trigonal C$_{5}$Si$_{2}$Ta$_{2}$Ti (#156)
functional: r²SCAN
formation energy: -0.20 eV/atom

monoclinic Ag$_{2}$S$_{5}$Sr$_{2}$Zr (#12)
functional: r2SCAN shifted to the HSE06 gap
calculated optical absorption onset relative to E$_{g}$: 0.82 eV
E$_{onset}$ (direct absorption, α = 10/μm): 2.79 eV
direct absorption coefficient at 589 nm: 1.2 per μm
ideal solar conversion efficiency of a 0.5 micron thick PV cell without phonon-assisted absorption: 15.9 %

cubic K$_{2}$O$_{3}$Sn$_{2}$
functional: r2SCAN+rVV10
a-axis lattice thermal conductivity at room temperature (r2SCAN, phonon BTE): 1.51 W m⁻¹ K⁻¹
b-axis lattice thermal conductivity at room temperature from the Boltzmann transport equation with r2SCAN: 1.51 W m⁻¹ K⁻¹
κ$_{L}$ along c at room temperature (r2SCAN-BTE): 1.51 W m⁻¹ K⁻¹
phonon mean free path at 50% cumulative lattice thermal conductivity at room temperature (BTE, r2SCAN): 25.9 nm
average LTC at room temperature excluding isotope scattering, from r2SCAN Boltzmann transport calculations: 1.51 W m⁻¹ K⁻¹
four-phonon (4ph) share of scattering among the phonons responsible for heat transport at room temperature from the Peierls–Boltzmann equation in r2SCAN: 11.0 %

hexagonal yttrium orthoaluminate
functional: BEEF-vdW
formation energy: -3.28 eV/atom
observed: YAlO3 (perovskite, Pnma): formation enthalpy -1813.4 kJ/mol, or -3.7589 eV/atom (298 K)